DFT results

Calculations on C8H6F3NO (P-1) with PET-OMat-S+D3(BJ) (machine-learned potential) yield a cell volume of 379.2 Å³ and a number of atoms in the cell of 38.
With DFT-r2SCAN, we obtain for Rb2TcBr2I4 (C2/m, monoclinic) a volume of the unit cell of 670.7 Å³, a number of atoms in the cell of 18 and a volume per atom of 37.26 Å³.
With DFT-r2SCAN, we obtain for Sc2Pd4ZnIn (C2, monoclinic) a cell volume V of 801.0 Å³ and a number of atoms in the cell of 48.
Calculations on SrS3 (Aea2, orthorhombic) with DFT-PBEsol yield a unit cell volume (Z = 4) of 382.6 Å³.
Calculations on Ti2Cl3IBr2 (Pm, monoclinic) with PBE+D3(BJ) yield a volume of the unit cell of 215.0 Å³ and a number of atoms in the cell of 8.
Calculations on Ag3As2O7 (P-421m, tetragonal) with DFT-r2SCAN yield a unit cell volume (24 atoms) of 373.9 Å³.
With r2SCAN+SOC, we obtain for RuAl7 (P4/mmm, tetragonal) a unit-cell volume of 120.5 Å³ and a number of formula units Z of 1.
With vdW-DF-C09, we obtain for ScAl2Ga2N5 (Imm2, orthorhombic) a unit cell volume of 234.2 Å³ and a number of formula units Z of 2.
Calculations on Sc2Fe3Cu (P63/mmc, hexagonal) with DFT-r2SCAN yield a unit cell volume of 176.9 Å³ and a number of atoms in the cell of 12.
With DFT-r2SCAN, we obtain for InS (R-3m, rhombohedral) a cell volume (hexagonal axes) of 285.2 Å³, a number of atoms in the cell of 12 and a volume per atom of 23.77 Å³.
With DFT-r2SCAN, we obtain for Cs2KMoCl6 (Fm-3m) a unit cell volume (Z = 4) of 1269 Å³ and a volume per atom of 31.74 Å³.
Calculations on LiBe2AlS4 (I-4, tetragonal) with DFT-r2SCAN yield a unit cell volume of 266.9 Å³, a number of atoms in the cell of 16 and a volume per atom of 16.68 Å³.